Q: What does r2SCAN+D3(BJ) give for CuZn2O3 (copper zinc oxide) (I4/mmm, No. 139) (remark: doubtful)?
A: The DOS within ~0.2 eV of E_F is 0.167 states/eV per atom.

Q: What does r²SCAN give for ThOs4B4 (thorium osmium boride) (P42/n, No. 86)?
A: The calculated band gap is 0.00 eV.

Q: What does r2SCAN+rVV10 give for KLaS2 (R-3m)?
A: The calculated density is 3.51 g cm⁻³, the energy relative to competing phases is -108 meV per atom and the cohesive energy E_c is 5.03 eV per atom.

Task: estimate the r2SCAN+U result for CoReF6 (cobalt rhenium fluoride) (R-3, No. 148).
Answer: formation energy per atom -2.35 eV per atom

Q: What does r²SCAN give for LiPt3O4 (Pm-3n)?
A: The atomic volume is 11.4 A^3/atom.

Q: What does r²SCAN give for BiPbO2F (P4/nmm, No. 129)?
A: The formation energy per atom is -1.59 eV per atom.

Q: What does r²SCAN give for Mo2NP (P-6m2, No. 187)?
A: The atomic volume is 12.1 A^3/atom.

Task: estimate the r²SCAN result for VO2F (C2/m, No. 12).
Answer: net magnetic moment μ 0.00 Bohr magnetons per atom

Q: What does r²SCAN give for Cs2WSe4 (cesium tungsten selenide) (Fd-3m, No. 227)?
A: The formation energy per atom is -0.88 eV per atom.

Q: What does HSE give for AlSiSbTe (P3m1)?
A: The calculated direct band gap is 1.82 eV.

Q: What does linear response in PBEsol give for PtZnGe (platinum zinc germanide) (F-43m, No. 216)?
A: The electron-phonon coupling constant is 1.19.

Task: estimate the PBEsol+DMFT at 600 K result for PbVO3 (lead vanadium oxide) (P4mm, No. 99) (double counting: following, kelvin: 600).
Answer: DMFT magnetic-ion character of the band-edge states (lesser of the two edge values, 0 if there is no gap or a broad band defines it) 79 %